PET-OMAD-S (machine-learned potential) gives LuAl [Pm3̄m, no. 221] a mean linear thermal expansion coefficient at 300 K of 13.17 10⁻⁶/K, a mean Grüneisen parameter at 300 K of 1.559, a heat capacity at constant pressure at 300 K of 47.88 J/(mol K) and an entropy at 298.15 K of 74.66 J/(mol K).
DFT (PBEsol) predicts that RhAu₃ [Pm3̄m, no. 221] has a mean linear thermal expansion coefficient at 300 K of 11.86 10⁻⁶/K, a mean Grüneisen parameter at 300 K of 2.752, a heat capacity at constant pressure at 300 K of 102.48 J/(mol K) and an entropy at 298.15 K of 171.00 J/(mol K).
DFT (PBEsol) predicts that rock-salt LiBr [Fm-3m] has a mean linear thermal expansion coefficient at 300 K of 43.44 10⁻⁶/K, a mean Grüneisen parameter at 300 K of 1.916, a heat capacity at constant pressure at 300 K of 50.62 J/(mol K) and an entropy at 298.15 K of 71.88 J/(mol K). Experimentally, it has a linear thermal expansion coefficient of 49 10⁻⁶/K (rock-salt), a Grüneisen parameter of 1.82 (rock salt, 295 K), a heat capacity of 48.94 J/(mol K) (298.15 K) and a standard entropy of 74.1 J/(mol K) (cubic, 298 K).
PET-OMAD-S (machine-learned potential) gives 3C-aluminum nitride (AlN) a mean linear thermal expansion coefficient at 300 K of 3.193 10⁻⁶/K, a mean Grüneisen parameter at 300 K of 0.764, a heat capacity at constant pressure at 300 K of 30.90 J/(mol K) and an entropy at 298.15 K of 21.14 J/(mol K). Experimentally, AlN (P63mc) has a linear thermal expansion coefficient of 4.2 10⁻⁶/K (293 to 473 K), a heat capacity of 30.2 J/(mol K) (300 K, tabulated as constant-volume specific heat) and a standard entropy of 20.17 J/(mol K) (298.15 K).